L12 Mg3Sn
functional: MACE-MPA-0 (machine-learned potential)
unit cell volume: 89.90 Å³
number of formula units Z: 1

MgSSe3Ta2 in Pmn21
functional: DFT-r2SCAN
unit cell volume: 278.8 Å³
number of formula units Z: 2
volume per atom: 19.91 Å³

MgAuF3 in Pm-3m
functional: PET-MAD-S 1.6 (machine-learned potential)
conventional cell volume (Z = 1): 61.05 Å³

Ca2Pb2S3Te in I4/mmm
functional: DFT-HSE06
unit cell volume (16 atoms): 436.5 Å³

AgAlCuSc in F-43m
functional: DFT-r2SCAN
unit cell volume: 259.6 Å³
number of atoms in the cell: 16

GaO2Sc in C2/m
functional: DFT-r2SCAN
unit cell volume (96 atoms): 1247 Å³

C3HfNbTi in Imm2
functional: PET-OMAD-S (machine-learned potential)
cell volume (12 atoms): 132.7 Å³

BaLa2MnO6 in F-43m
functional: r2SCAN+U
unit cell volume: 584.8 Å³
number of formula units Z: 4

zincblende BeS
functional: GAM
cell volume: 118.9 Å³
number of formula units Z: 4
volume per atom: 14.87 Å³

ZrTiTa2Si2 in P4mm
functional: DFT-HSE06
unit-cell volume: 103.7 Å³
number of formula units Z: 1

H6Na2Pt in Fm-3m
functional: DFT-r2SCAN
unit-cell volume: 383.4 Å³
number of atoms in the cell: 36
volume per atom: 10.65 Å³

CdKLiO2 in C2/m
functional: SevenNet-l3i5 (machine-learned potential)
cell volume (20 atoms): 322.8 Å³

β-InSe
functional: rVV10
cell volume: 247.1 Å³
number of atoms in the cell: 8

AgB2Li2 in P-3m1
functional: DFT-r2SCAN
unit cell volume (Z = 2): 118.4 Å³

InLi3Si2Zn in R3m
functional: r2SCAN+rVV10
unit cell volume (hexagonal axes): 340.6 Å³
number of atoms in the cell: 21
volume per atom: 16.22 Å³

Ag5CsTe3 in P42/mnm
functional: optB86b-vdW
unit cell volume: 972.0 Å³
number of atoms in the cell: 36

beta-NaFeO2-type MgN2Si
functional: DFT-PBEsol
unit cell volume: 170.5 Å³
number of formula units Z: 4

NbP in P-6m2
functional: DFT-PBE
unit-cell volume: 32.07 Å³
number of atoms in the cell: 2

Fe3GeRh3Si2 in P-6
functional: SevenNet-l3i5 (machine-learned potential)
volume of the unit cell (9 atoms): 124.3 Å³

O6Pb2SbV in Amm2
functional: DFT-PBEsol
unit cell volume: 258.1 Å³
number of atoms in the cell: 20

Zn2SO in P-4m2
functional: DFT-PBE
cell volume V (Z = 1): 63.33 Å³

Ge4NbTa2V3 in Amm2
functional: DFT-PBEsol
unit cell volume (20 atoms): 300.5 Å³

InGa5Al2N2P6 in Cm
functional: DFT-PBEsol
cell volume: 594.3 Å³
number of formula units Z: 2
volume per atom: 18.57 Å³

Bi2IrO7 in P-1
functional: r2SCAN+rVV10
cell volume V: 253.0 Å³
number of atoms in the cell: 20
volume per atom: 12.65 Å³